Calculations on C16H14I2N2 (space group P21/c) with r²SCAN+rVV10 yield an electron effective mass of 4.60 m₀.
With PBEsol, we obtain for tetragonal BrCdCl2K (space group #123) an electron effective mass of 0.21 m₀.
Calculations on monoclinic MnO7P2V (space group #5) with r²SCAN+U yield an electron effective mass of 0.50 m₀.
Calculations on monoclinic ordered In0.6Ga0.4P0.2As0.8 (space group #8) with SCAN+rVV10 yield an electron effective mass of 0.02 m₀.
With r²SCAN+rVV10, we obtain for monoclinic tetraborane(10) (space group #14) an electron effective mass of 1.30 m₀.
Calculations on monoclinic C12H8Ag2FeN8 (space group #15) with r²SCAN+rVV10 yield an electron effective mass of 6.30 m₀.
With r²SCAN+rVV10, we obtain for tetragonal AlKPo2 (space group #140) an electron effective mass of 0.31 m₀.
Calculations on rhombohedral BiCa2O6Y (space group #148) with r²SCAN yield an electron effective mass of 0.66 m₀.
Calculations on hexagonal FrLuTe2 (space group #194) with HLE16 yield an electron effective mass of 0.66 m₀.
With r²SCAN, we obtain for Ba3ZnGe2O8 (space group P-3m1) an electron effective mass of 0.39 m₀.
With r²SCAN, we obtain for YNiSb (space group F-43m) (+1.6% biaxial strain in the (001) plane, other dimensions held) (remark: doubtful) an electron effective mass of 0.79 m₀.
Calculations on C18H36I20N4 (space group P-1) with r²SCAN+rVV10 yield an electron effective mass of 0.44 m₀.